PET-OMAD-S (machine-learned potential) run on chalcopyrite copper gallium diselenide (I-42d, no. 122), under 2 GPa finished: G_H = 27.08 GPa, Hill Young's modulus E_H = 72.71 GPa, elastic stiffness c11 = 98.49 GPa, elastic stiffness c12 = 66.61 GPa, elastic stiffness c13 = 66.45 GPa, elastic stiffness c33 = 97.37 GPa